First-principles data

r2SCAN meta-GGA run on monoclinic Ba3Ge2N2 (P21/m) finished: plasma energy in r2SCAN = 1.97 eV, resistivity at 300 K of a square wire 8 nm wide in r2SCAN = 30.2 μΩ cm, phonon-limited resistivity at 77 K by Ziman's formula in r2SCAN = 10.09 μΩ cm, Drude lifetime of the electrons at 300 K in r2SCAN = 19.5 fs, rise of the phonon-limited resistivity with temperature at 300 K in r2SCAN = 0.386 % per K, ratio of the highest to the lowest resistivity by direction = 66.91